Simulation summary

intermetallic LaAuBi in C2/m, monoclinic; r2SCAN+rVV10; Fermi-level DOS projected onto La 5d orbitals (per eV per La atom): 0.67; Fermi-level DOS projected onto La 4f orbitals (per eV per La atom): 0.049; Fermi-level DOS projected onto Au 5d orbitals (per eV per Au atom): 0.053; Fermi-level DOS projected onto Bi 6s orbitals (per eV per Bi atom): 0.010; Fermi-level DOS projected onto Bi 6p orbitals (per eV per Bi atom): 0.11
intermetallic TaIr2Cu in I4/mmm, tetragonal; r²SCAN; Fermi-level DOS projected onto Ta 5d orbitals (per eV per Ta atom): 0.35; Fermi-level DOS projected onto Ir 5d orbitals (per eV per Ir atom): 0.51; Fermi-level DOS projected onto Cu 3d orbitals (per eV per Cu atom): 0.17
intermetallic Y3FeAg in P21/m, monoclinic; r²SCAN; Fermi-level DOS projected onto Y 4d orbitals (per eV per Y atom): 0.71; Fermi-level DOS projected onto Fe 3d orbitals (per eV per Fe atom): 0.46; Fermi-level DOS projected onto Ag 4d orbitals (per eV per Ag atom): 0.033
Pd2GaSb in P21/c; r²SCAN; Fermi-level DOS projected onto Pd 4d orbitals (per eV per Pd atom): 0.18; Fermi-level DOS projected onto Ga 4s orbitals (per eV per Ga atom): 0.075; Fermi-level DOS projected onto Ga 4p orbitals (per eV per Ga atom): 0.20; Fermi-level DOS projected onto Sb 5s orbitals (per eV per Sb atom): 0.089; Fermi-level DOS projected onto Sb 5p orbitals (per eV per Sb atom): 0.35
intermetallic Zr2TiRh5 in Pbam, orthorhombic; r²SCAN; Fermi-level DOS projected onto Zr 4d orbitals (per eV per Zr atom): 0.31; Fermi-level DOS projected onto Ti 3d orbitals (per eV per Ti atom): 0.40; Fermi-level DOS projected onto Rh 4d orbitals (per eV per Rh atom): 0.38
ScAu2Ga in P63/mmc; r²SCAN; Fermi-level DOS projected onto Sc 3d orbitals (per eV per Sc atom): 0.98; Fermi-level DOS projected onto Au 5d orbitals (per eV per Au atom): 0.14; Fermi-level DOS projected onto Ga 4s orbitals (per eV per Ga atom): 0.037; Fermi-level DOS projected onto Ga 4p orbitals (per eV per Ga atom): 0.58
RhIrZn4Ge2 in P-6m2; r²SCAN; Fermi-level DOS projected onto Rh 4d orbitals (per eV per Rh atom): 0.25; Fermi-level DOS projected onto Ir 5d orbitals (per eV per Ir atom): 0.24; Fermi-level DOS projected onto Zn 3d orbitals (per eV per Zn atom): 0.006; Fermi-level DOS projected onto Ge 4s orbitals (per eV per Ge atom): 0.037; Fermi-level DOS projected onto Ge 4p orbitals (per eV per Ge atom): 0.26
intermetallic Sr3Rh2Ga4 in C2/m, monoclinic; r²SCAN; Fermi-level DOS projected onto Sr 4d orbitals (per eV per Sr atom): 0.40; Fermi-level DOS projected onto Rh 4d orbitals (per eV per Rh atom): 0.49; Fermi-level DOS projected onto Ga 4s orbitals (per eV per Ga atom): 0.046; Fermi-level DOS projected onto Ga 4p orbitals (per eV per Ga atom): 0.58
intermetallic Ta6MnAl in Pm-3, cubic; r²SCAN; Fermi-level DOS projected onto Ta 5d orbitals (per eV per Ta atom): 0.73; Fermi-level DOS projected onto Mn 3d orbitals (per eV per Mn atom): 0.39; Fermi-level DOS projected onto Al 3p orbitals (per eV per Al atom): 0.14
intermetallic Ca5Zn4In in P4/mmm, tetragonal; r²SCAN; Fermi-level DOS projected onto Ca 3d orbitals (per eV per Ca atom): 0.56; Fermi-level DOS projected onto Zn 3d orbitals (per eV per Zn atom): 0.005; Fermi-level DOS projected onto In 5s orbitals (per eV per In atom): 0.047; Fermi-level DOS projected onto In 5p orbitals (per eV per In atom): 0.55
CoRuGaAl in F-43m; r²SCAN; Fermi-level DOS projected onto Co 3d orbitals (per eV per Co atom): 0.38; Fermi-level DOS projected onto Ru 4d orbitals (per eV per Ru atom): 0.36; Fermi-level DOS projected onto Ga 4s orbitals (per eV per Ga atom): 0.008; Fermi-level DOS projected onto Ga 4p orbitals (per eV per Ga atom): 0.12; Fermi-level DOS projected onto Al 3p orbitals (per eV per Al atom): 0.11
intermetallic Sr2Rh4PtSn3 in P-4m2, tetragonal; r²SCAN; Fermi-level DOS projected onto Sr 4d orbitals (per eV per Sr atom): 0.22; Fermi-level DOS projected onto Rh 4d orbitals (per eV per Rh atom): 0.37; Fermi-level DOS projected onto Pt 5d orbitals (per eV per Pt atom): 0.48; Fermi-level DOS projected onto Sn 5s orbitals (per eV per Sn atom): 0.047; Fermi-level DOS projected onto Sn 5p orbitals (per eV per Sn atom): 0.27
intermetallic Sc4Au5Zn in P4/mmm, tetragonal; r²SCAN; Fermi-level DOS projected onto Sc 3d orbitals (per eV per Sc atom): 0.71; Fermi-level DOS projected onto Au 5d orbitals (per eV per Au atom): 0.076; Fermi-level DOS projected onto Zn 3d orbitals (per eV per Zn atom): 0.005
intermetallic Sr8Ag2Zn in Cm, monoclinic; r²SCAN; Fermi-level DOS projected onto Sr 4d orbitals (per eV per Sr atom): 0.67; Fermi-level DOS projected onto Ag 4d orbitals (per eV per Ag atom): 0.024; Fermi-level DOS projected onto Zn 3d orbitals (per eV per Zn atom): 0.004
intermetallic CoPdCu in P4/nmm, tetragonal; r²SCAN; Fermi-level DOS projected onto Co 3d orbitals (per eV per Co atom): 1.09; Fermi-level DOS projected onto Pd 4d orbitals (per eV per Pd atom): 0.48; Fermi-level DOS projected onto Cu 3d orbitals (per eV per Cu atom): 0.13
CaPd2AsP in I4/mmm, tetragonal; r²SCAN; Fermi-level DOS projected onto Ca 3d orbitals (per eV per Ca atom): 0.17; Fermi-level DOS projected onto Pd 4d orbitals (per eV per Pd atom): 0.35; Fermi-level DOS projected onto As 4s orbitals (per eV per As atom): 0.056; Fermi-level DOS projected onto As 4p orbitals (per eV per As atom): 0.40; Fermi-level DOS projected onto P 3p orbitals (per eV per P atom): 0.46
intermetallic FeNi3Rh2 in C2/m, monoclinic; r²SCAN; Fermi-level DOS projected onto Fe 3d orbitals (per eV per Fe atom): 0.50; Fermi-level DOS projected onto Ni 3d orbitals (per eV per Ni atom): 0.82; Fermi-level DOS projected onto Rh 4d orbitals (per eV per Rh atom): 0.75
AuAsSe in Cm, monoclinic; r2SCAN+rVV10; Fermi-level DOS projected onto Au 5d orbitals (per eV per Au atom): 0.065; Fermi-level DOS projected onto As 4s orbitals (per eV per As atom): 0.015; Fermi-level DOS projected onto As 4p orbitals (per eV per As atom): 0.23; Fermi-level DOS projected onto Se 4p orbitals (per eV per Se atom): 0.13
cobalt hafnium niobium selenide (Co2HfNb4Se12) in C2/m, monoclinic; r2SCAN+rVV10; Fermi-level DOS projected onto Co 3d orbitals (per eV per Co atom): 0.13; Fermi-level DOS projected onto Hf 5d orbitals (per eV per Hf atom): 0.46; Fermi-level DOS projected onto Nb 4d orbitals (per eV per Nb atom): 0.35; Fermi-level DOS projected onto Se 4p orbitals (per eV per Se atom): 0.064
intermetallic AgZn3Al2 in Pmc21, orthorhombic; r²SCAN; Fermi-level DOS projected onto Ag 4d orbitals (per eV per Ag atom): 0.061; Fermi-level DOS projected onto Zn 3d orbitals (per eV per Zn atom): 0.011; Fermi-level DOS projected onto Al 3p orbitals (per eV per Al atom): 0.29
intermetallic Ca2Zn2In in C2/m, monoclinic; r²SCAN; Fermi-level DOS projected onto Ca 3d orbitals (per eV per Ca atom): 0.60; Fermi-level DOS projected onto Zn 3d orbitals (per eV per Zn atom): 0.008; Fermi-level DOS projected onto In 5s orbitals (per eV per In atom): 0.032; Fermi-level DOS projected onto In 5p orbitals (per eV per In atom): 0.68
Pd8ZnSe2 in Cm; r²SCAN; Fermi-level DOS projected onto Pd 4d orbitals (per eV per Pd atom): 0.39; Fermi-level DOS projected onto Zn 3d orbitals (per eV per Zn atom): 0.006; Fermi-level DOS projected onto Se 4p orbitals (per eV per Se atom): 0.45
ThTcAsN in P4/nmm, tetragonal; r²SCAN; Fermi-level DOS projected onto Th 6d orbitals (per eV per Th atom): 0.042; Fermi-level DOS projected onto Th 5f orbitals (per eV per Th atom): 0.028; Fermi-level DOS projected onto Tc 4d orbitals (per eV per Tc atom): 0.93; Fermi-level DOS projected onto As 4s orbitals (per eV per As atom): 0.003; Fermi-level DOS projected onto As 4p orbitals (per eV per As atom): 0.095; Fermi-level DOS projected onto N 2p orbitals (per eV per N atom): 0.021
intermetallic MgFe3Al9 in C2/m, monoclinic; r²SCAN; Fermi-level DOS projected onto Fe 3d orbitals (per eV per Fe atom): 0.79; Fermi-level DOS projected onto Al 3p orbitals (per eV per Al atom): 0.19
ZrTaW4 in F-43m; r²SCAN; Fermi-level DOS projected onto Zr 4d orbitals (per eV per Zr atom): 0.34; Fermi-level DOS projected onto Ta 5d orbitals (per eV per Ta atom): 0.36; Fermi-level DOS projected onto W 5d orbitals (per eV per W atom): 0.37
yttrium iridium copper carbide (Y2IrCuC) in P4/mmm, tetragonal; r²SCAN; Fermi-level DOS projected onto Y 4d orbitals (per eV per Y atom): 0.35; Fermi-level DOS projected onto Ir 5d orbitals (per eV per Ir atom): 0.20; Fermi-level DOS projected onto Cu 3d orbitals (per eV per Cu atom): 0.054; Fermi-level DOS projected onto C 2p orbitals (per eV per C atom): 0.067
intermetallic LaZnGa2 in Cmcm, orthorhombic; r²SCAN; Fermi-level DOS projected onto La 5d orbitals (per eV per La atom): 0.56; Fermi-level DOS projected onto La 4f orbitals (per eV per La atom): 0.11; Fermi-level DOS projected onto Zn 3d orbitals (per eV per Zn atom): 0.013; Fermi-level DOS projected onto Ga 4s orbitals (per eV per Ga atom): 0.061; Fermi-level DOS projected onto Ga 4p orbitals (per eV per Ga atom): 0.29
GdAu2 in I4/mmm; r²SCAN; Fermi-level DOS projected onto Gd 5d orbitals (per eV per Gd atom): 0.61; Fermi-level DOS projected onto Gd 4f orbitals (per eV per Gd atom): 0.041; Fermi-level DOS projected onto Au 5d orbitals (per eV per Au atom): 0.037
ordered Ba0.5Ca0.5Pt in P-6m2, hexagonal; r²SCAN; Fermi-level DOS projected onto Ba 5d orbitals (per eV per Ba atom): 0.53; Fermi-level DOS projected onto Ca 3d orbitals (per eV per Ca atom): 0.14; Fermi-level DOS projected onto Pt 5d orbitals (per eV per Pt atom): 0.076
hafnium monoboride (HfB) in Cmcm, orthorhombic; r²SCAN; Fermi-level DOS projected onto Hf 5d orbitals (per eV per Hf atom): 0.65; Fermi-level DOS projected onto B 2p orbitals (per eV per B atom): 0.094
intermetallic Hf2TaPd in P4/mmm, tetragonal; r²SCAN; Fermi-level DOS projected onto Hf 5d orbitals (per eV per Hf atom): 0.60; Fermi-level DOS projected onto Ta 5d orbitals (per eV per Ta atom): 0.78; Fermi-level DOS projected onto Pd 4d orbitals (per eV per Pd atom): 0.17
intermetallic TaFeCo2 in P4/mmm, tetragonal; r²SCAN; Fermi-level DOS projected onto Ta 5d orbitals (per eV per Ta atom): 0.21; Fermi-level DOS projected onto Fe 3d orbitals (per eV per Fe atom): 0.82; Fermi-level DOS projected onto Co 3d orbitals (per eV per Co atom): 0.62